DFT results

Q: What does HSE06 with spin–orbit coupling give for hole transport in Tl2HgSnTe4 [I-42m, No. 121]?
A: The Seebeck coefficient at 900 K (doping 1e+18 per cm³) is -140 μV/K, the Seebeck coefficient at 900 K (doping 1e+19 per cm³) is 140 μV/K, the Seebeck coefficient at 900 K (doping 1e+20 per cm³) is 166 μV/K and the Seebeck coefficient at 900 K (doping 1e+21 per cm³) is 81 μV/K.

Q: What does HSE06 with spin–orbit coupling give for n-type carriers in BaAu2SnSeS3 [P1, No. 1]?
A: The Seebeck coefficient at 900 K (doping 1e+18 per cm³) is -552 μV/K, the Seebeck coefficient at 900 K (doping 1e+19 per cm³) is -357 μV/K, the Seebeck coefficient at 900 K (doping 1e+20 per cm³) is -187 μV/K and the Seebeck coefficient at 900 K (doping 1e+21 per cm³) is -89 μV/K.

Task: estimate the HSE06 with spin–orbit coupling result for holes in HfMo2O8 [P-3m1].
Answer: Seebeck coefficient at 900 K (doping 1e+18 per cm³) 889 μV/K, Seebeck coefficient at 900 K (doping 1e+19 per cm³) 690 μV/K, Seebeck coefficient at 900 K (doping 1e+20 per cm³) 492 μV/K and Seebeck coefficient at 900 K (doping 1e+21 per cm³) 295 μV/K

Q: What does HSE06 with spin–orbit coupling give for holes in claudetite (As2O3) [P21/c]?
A: The Seebeck coefficient at 900 K (doping 1e+18 per cm³) is 795 μV/K, the Seebeck coefficient at 900 K (doping 1e+19 per cm³) is 597 μV/K, the Seebeck coefficient at 900 K (doping 1e+20 per cm³) is 399 μV/K and the Seebeck coefficient at 900 K (doping 1e+21 per cm³) is 206 μV/K.

Task: estimate the HSE06 with spin–orbit coupling result for n-type carriers in cadmium tetraphosphide [P21/c, No. 14].
Answer: Seebeck coefficient at 900 K (doping 1e+18 per cm³) -615 μV/K, Seebeck coefficient at 900 K (doping 1e+19 per cm³) -446 μV/K, Seebeck coefficient at 900 K (doping 1e+20 per cm³) -255 μV/K and Seebeck coefficient at 900 K (doping 1e+21 per cm³) -104 μV/K

Task: estimate the r2SCAN with spin–orbit coupling result for electrons in AlVO4 [Cmcm].
Answer: Seebeck coefficient at 900 K (doping 1e+18 per cm³) -900 μV/K, Seebeck coefficient at 900 K (doping 1e+19 per cm³) -702 μV/K, Seebeck coefficient at 900 K (doping 1e+20 per cm³) -503 μV/K and Seebeck coefficient at 900 K (doping 1e+21 per cm³) -304 μV/K

Q: What does r2SCAN with spin–orbit coupling give for hole transport in ordered BeSiAs0.5P1.5 [C2, No. 5]?
A: The Seebeck coefficient at 900 K (doping 1e+18 per cm³) is 684 μV/K, the Seebeck coefficient at 900 K (doping 1e+19 per cm³) is 488 μV/K, the Seebeck coefficient at 900 K (doping 1e+20 per cm³) is 294 μV/K and the Seebeck coefficient at 900 K (doping 1e+21 per cm³) is 123 μV/K.

Task: estimate the r2SCAN with spin–orbit coupling result for hole transport in Ba2MgBi2 [Cmc21, No. 36] (remark: The undoped crystal's own electrons and holes change the coefficient by 10 μV/K or more up to 10¹⁸ per cm³ at 600 K and up to 10¹⁹ at 900 K, and the second set's often at heavier doping and lower temperature too. Those values hang on the gap, and on giving electrons and holes the same relaxation time. r2SCAN usually makes a gap too narrow. HSE06 gives these bands a gap of 0.47 eV).
Answer: Seebeck coefficient at 900 K (doping 1e+19 per cm³) 303 μV/K, Seebeck coefficient at 900 K (doping 1e+20 per cm³) 206 μV/K and Seebeck coefficient at 900 K (doping 1e+21 per cm³) 57 μV/K

Task: estimate the HSE06 with spin–orbit coupling result for hole transport in BaCaMgSb2 [Cmc21, No. 36].
Answer: Seebeck coefficient at 900 K (doping 1e+18 per cm³) 252 μV/K, Seebeck coefficient at 900 K (doping 1e+19 per cm³) 321 μV/K and Seebeck coefficient at 900 K (doping 1e+20 per cm³) 159 μV/K

Task: estimate the HSE06 with spin–orbit coupling result for electrons in Be2SnGeAs4 [I-4].
Answer: Seebeck coefficient at 900 K (doping 1e+18 per cm³) -645 μV/K, Seebeck coefficient at 900 K (doping 1e+19 per cm³) -450 μV/K, Seebeck coefficient at 900 K (doping 1e+20 per cm³) -263 μV/K and Seebeck coefficient at 900 K (doping 1e+21 per cm³) -128 μV/K

Q: What does HSE06 with spin–orbit coupling give for n-type carriers in ordered W0.75Mo0.25S2 [P-6m2, No. 187]?
A: The Seebeck coefficient at 900 K (doping 1e+18 per cm³) is -664 μV/K, the Seebeck coefficient at 900 K (doping 1e+19 per cm³) is -468 μV/K, the Seebeck coefficient at 900 K (doping 1e+20 per cm³) is -281 μV/K and the Seebeck coefficient at 900 K (doping 1e+21 per cm³) is -136 μV/K.

Q: What does r2SCAN with spin–orbit coupling give for n-type carriers in ordered Hg0.5Cd0.5S [Pna21, No. 33] (remark: The undoped crystal's own electrons and holes change the coefficient by 10 μV/K or more up to 10¹⁸ per cm³ at 900 K, and the second set's often at heavier doping and lower temperature too. Those values hang on the gap, and on giving electrons and holes the same relaxation time. r2SCAN usually makes a gap too narrow. HSE06 gives these bands a gap of 1.33 eV)?
A: The Seebeck coefficient at 900 K (doping 1e+18 per cm³) is -332 μV/K, the Seebeck coefficient at 900 K (doping 1e+19 per cm³) is -174 μV/K and the Seebeck coefficient at 900 K (doping 1e+20 per cm³) is -64 μV/K.